Task: estimate the r²SCAN+rVV10 result for Cu2YbCa2O4Br2 (space group I4/mmm).
Answer: distance to the convex hull 64 meV/atom, cohesive energy per atom 4.88 eV atom⁻¹, total DOS at the Fermi energy 0.58 per eV per atom, bare Sommerfeld coefficient 15.2 mJ/(mol K²), crystal density 5.82 g/cc and energy of formation including the spin-orbit interaction -2.217 eV atom⁻¹

Q: What does DFT (r2SCAN) give for RhV3Ta4 (space group P4/mmm)?
A: The distance to the convex hull is 66 meV/atom, the cohesive energy per atom is 6.60 eV atom⁻¹, the total DOS at the Fermi energy is 0.91 per eV per atom, the bare Sommerfeld coefficient is 17.20 mJ/(mol K²), the crystal density is 13 g/cc and the energy of formation including the spin-orbit interaction is -0.198 eV atom⁻¹.

Task: estimate the DFT (r2SCAN) result for V2Ga (space group Cmcm).
Answer: distance to the convex hull 44 meV/atom, cohesive energy per atom 4.30 eV atom⁻¹, total DOS at the Fermi energy 0.66 per eV per atom, bare Sommerfeld coefficient 4.65 mJ/(mol K²) and crystal density 6.93 g/cc

Q: What does DFT (r2SCAN) give for TiZrHf2N (space group P4/mmm)?
A: The distance to the convex hull is 95 meV/atom, the cohesive energy per atom is 6.35 eV atom⁻¹, the total DOS at the Fermi energy is 0.59 per eV per atom, the bare Sommerfeld coefficient is 6.90 mJ/(mol K²), the crystal density is 9.51 g/cc and the energy of formation including the spin-orbit interaction is -0.780 eV atom⁻¹.

Q: What does r²SCAN+U give for purple bronze Mo6TlO17?
A: The distance to the convex hull is 13 meV/atom, the total DOS at the Fermi energy is 0.04 per eV per atom, the bare Sommerfeld coefficient is 2.2 mJ/(mol K²), the crystal density is 4.65 g/cc and the energy of formation including the spin-orbit interaction is -1.877 eV atom⁻¹.

Q: What does DFT (r2SCAN) give for Sn6Mg5 (space group C2/m)?
A: The distance to the convex hull is 136 meV/atom, the cohesive energy per atom is 2.60 eV atom⁻¹, the total DOS at the Fermi energy is 0.37 per eV per atom, the bare Sommerfeld coefficient is 9.5 mJ/(mol K²), the crystal density is 5.03 g/cc and the energy of formation including the spin-orbit interaction is -0.042 eV atom⁻¹.

Task: estimate the DFT (r2SCAN) result for ErPdIn (space group P-62m).
Answer: distance to the convex hull 0.0 meV/atom, total DOS at the Fermi energy 0.71 per eV per atom, bare Sommerfeld coefficient 5.01 mJ/(mol K²) and crystal density 10.16 g/cc

Task: estimate the DFT (r2SCAN) result for ZnAuTi (space group P63/mmc).
Answer: distance to the convex hull 0.0 meV/atom, cohesive energy per atom 3.59 eV atom⁻¹, total DOS at the Fermi energy 0.52 per eV per atom, bare Sommerfeld coefficient 3.66 mJ/(mol K²), crystal density 10.85 g/cc and energy of formation including the spin-orbit interaction -0.431 eV atom⁻¹